diamond cubic Si [Fd-3m, No. 227], Co_i defect | r²SCAN | transition level above valence band (+1/0) 0.53 eV [measured: Si (Fd-3m): defect level above the valence band = 0.31 eV (for Co, donor, assigned to interstitial Co, site assignment unconfirmed)]
O6 P2 Pt1 [Pmna, No. 53], O_i defect | HSE06 (remark: further charges may be stable) | transition level above valence band (0/-1) 1.30 eV | transition level below conduction band (0/-1) 3.09 eV | transition level above valence band (-1/-2) 2.63 eV | transition level below conduction band (-1/-2) 1.76 eV
Ag2 Cd1 Ge1 Se1 Te3 [Cm, No. 8], Pr_Cd defect | r2SCAN+rVV10 with HSE06 band edges (remark: 4f levels left out) | transition level above valence band (+1/0) 0.63 eV | transition level below conduction band (+1/0) 0.01 eV
Ga3 O14 Sb1 Si2 Sr3 [P321, No. 150], Mn_Ga defect | r2SCAN with HSE06 band edges (remark: further charges may be stable) | transition level above valence band (+2/+1) 0.78 eV | transition level below conduction band (+2/+1) 4.73 eV | transition level above valence band (+1/0) 2.61 eV | transition level below conduction band (+1/0) 2.90 eV | transition level above valence band (0/-1) 3.96 eV | transition level below conduction band (0/-1) 1.55 eV
wurtzite-derived Mg2PN3, O_N defect, Wyckoff position 8b at (0.14, 0.2, 0.55) | HSE06 | transition level above valence band (+1/-1) 3.44 eV | transition level below conduction band (+1/-1) 1.62 eV
O14 P5 Sb1 [Pnma, No. 62], Mg_Sb defect | r2SCAN with HSE06 band edges (remark: further charges may be stable) | transition level above valence band (0/-1) 1.76 eV | transition level below conduction band (0/-1) 4.56 eV
chalcopyrite MgSnSb2, Mg_Sn defect | r2SCAN+rVV10 with HSE06 band edges (remark: further charges may be stable) | transition level above valence band (-1/-2) 0.28 eV | transition level below conduction band (-1/-2) 0.74 eV
Li2 Nb1 O6 Ta1 [R3, No. 146], F_O defect, Wyckoff position 9b at (0.05, 0.34, 0.78) | r2SCAN with HSE06 band edges (remark: further charges may be stable) | transition level above valence band (+1/0) 4.32 eV
Cu2 Hg1 S3 Si1 Te1 [Cm, No. 8], Pm_Hg defect | r2SCAN with HSE06 band edges (remark: 4f levels left out) | transition level above valence band (+1/-1) 1.09 eV | transition level below conduction band (+1/-1) 0.12 eV
α-quartz SiO2, nearest-neighbor O_i–Hf_Si pair | r²SCAN | transition level above valence band (0/-1) 2.54 eV | transition level above valence band (-1/-2) 3.58 eV
F2 Mg2 O3 Se1 [Pnma, No. 62], S_F defect | HSE06 | transition level above valence band (+3/+2) 0.86 eV | transition level below conduction band (+3/+2) 5.95 eV | transition level above valence band (+2/+1) 1.33 eV | transition level below conduction band (+2/+1) 5.48 eV | transition level above valence band (+1/0) 2.27 eV | transition level below conduction band (+1/0) 4.54 eV
B1 Cu1 S1 Se1 [Cc, No. 9], Si_B defect | HSE06 | transition level above valence band (+1/-1) 1.90 eV | transition level below conduction band (+1/-1) 0.48 eV
Ba1 Cl1 N1 O3 [Pnma, No. 62], S_Cl defect | HSE06 | transition level above valence band (0/-1) 2.77 eV | transition level below conduction band (0/-1) 2.13 eV
BiO(IO3) [Pca21], interstitial Bi | r2SCAN+rVV10 with HSE06 band edges | transition level above valence band (+3/+1) 1.79 eV | transition level below conduction band (+3/+1) 1.75 eV | transition level above valence band (+1/-1) 1.88 eV | transition level below conduction band (+1/-1) 1.67 eV
M'-YTaO4, Ti_Ta defect | HSE06 (remark: further charges may be stable) | transition level above valence band (+1/-1) 1.11 eV | transition level below conduction band (+1/-1) 4.56 eV | transition level above valence band (-1/-2) 4.99 eV | transition level below conduction band (-1/-2) 0.68 eV
orthorhombic perovskite PrInO3, O_i defect | HSE06 (remark: 4f levels left out) | transition level above valence band (+1/0) 0.51 eV | transition level below conduction band (+1/0) 3.70 eV | transition level above valence band (0/-2) 2.28 eV | transition level below conduction band (0/-2) 1.93 eV
β-Li3PO4 [Pmn21], O vacancy, site 2a at 0 0.82 0.83 | r2SCAN with HSE06 band edges (remark: further charges may be stable) | transition level above valence band (+2/+1) 2.46 eV | transition level below conduction band (+2/+1) 5.55 eV | transition level above valence band (+1/0) 2.71 eV | transition level below conduction band (+1/0) 5.30 eV
Ba2 N8 Si5 [Pmn2_1, No. 31], N_Si defect, Wyckoff position 2a (0, 0.95, 0.69) | DD-RSH-CAM (remark: further charges may be stable) | transition level above valence band (+1/0) 1.39 eV | transition level below conduction band (+1/0) 3.52 eV | transition level above valence band (0/-1) 3.77 eV | transition level below conduction band (0/-1) 1.14 eV
Bi1 S2 [C2/m, No. 12], V_S defect, lattice site 4i, frac. coords [0.42, 0, 0.47] | HSE06 | transition level above valence band (0/-2) 1.26 eV | transition level below conduction band (0/-2) 0.43 eV
orthorhombic Ta3N5, Fe_Ta defect, 8f (0, 0.13, 0.56) | r2SCAN with HSE06 band edges (remark: further charges may be stable) | transition level above valence band (-1/-2) 1.23 eV | transition level below conduction band (-1/-2) 1.01 eV
B8 BaO, K_Ba defect | DD-RSH-CAM (remark: further charges may be stable) | transition level above valence band (+1/-1) 1.32 eV | transition level below conduction band (+1/-1) 3.62 eV
wurtzite-derived Mg2SbN3, Li_Mg defect | DD-RSH-CAM (remark: further charges may be stable) | transition level above valence band (+1/0) 1.32 eV | transition level below conduction band (+1/0) 2.00 eV | transition level above valence band (0/-1) 1.61 eV | transition level below conduction band (0/-1) 1.72 eV
CsSbH2Cl8 [P-1], interstitial H | HSE06 | transition level above valence band (+1/0) 2.27 eV | transition level below conduction band (+1/0) 1.12 eV | transition level above valence band (0/-1) 2.77 eV | transition level below conduction band (0/-1) 0.63 eV
fresnoite (Ba2TiSi2O8), V_O defect, Wyckoff position 2a (0, 0, 0.78) | r2SCAN with HSE06 band edges (remark: further charges may be stable) | transition level above valence band (+2/+1) 3.96 eV | transition level below conduction band (+2/+1) 1.89 eV | transition level above valence band (+1/0) 4.88 eV | transition level below conduction band (+1/0) 0.96 eV
MgCd2ZnTe4 [I-4], N on Te's site | r2SCAN+rVV10 with HSE06 band edges | transition level above valence band (0/-1) 0.10 eV | transition level below conduction band (0/-1) 2.04 eV
O6 Sc3 Y1 [Ia-3, No. 206], H_i defect | r2SCAN with HSE06 band edges | transition level above valence band (+1/-1) 3.44 eV | transition level below conduction band (+1/-1) 1.97 eV
amorphous ZrO2, interstitial Cu, mean over sites | HSE06 (remark: this method failed its lab check; a learned potential made the glass) | transition level above valence band (+3/+2) 0.68 eV | transition level below conduction band (+3/+2) 4.53 eV | transition level above valence band (+2/+1) 2.13 eV | transition level below conduction band (+2/+1) 3.08 eV | transition level above valence band (+1/0) 4.51 eV | transition level below conduction band (+1/0) 0.70 eV
Ag2 Mg1 S1 Se3 Si1 [Cm, No. 8], F_S defect | r2SCAN with HSE06 band edges | transition level above valence band (+1/-1) 1.19 eV | transition level below conduction band (+1/-1) 0.72 eV
Hg1 Mg2 Se4 Zn1 [I-42m, No. 121], Li_Mg defect | r2SCAN+rVV10 with HSE06 band edges | transition level above valence band (0/-1) 0.45 eV | transition level below conduction band (0/-1) 1.69 eV
HfZrO4 [Pc], Ga on Hf's site next to a vacancy of O, an ordered alloy | PBE0 | transition level above valence band (+2/+1) 0.89 eV | transition level above valence band (+1/-1) 4.11 eV | transition level above valence band (-1/-2) 5.51 eV | transition level above valence band (-2/-3) 5.57 eV
La0.4O0.6 glass, As_La defect, site-to-site average | HSE06 (remark: this method failed its lab check; a learned potential made the glass) | transition level above valence band (+2/0) 2.27 eV | transition level below conduction band (+2/0) 2.47 eV
Ga1 Pt2 Sb1 Zr2 [I-42d, No. 122], V_Ga defect | HSE06 | transition level above valence band (-2/-3) 1.07 eV | transition level below conduction band (-2/-3) 0.33 eV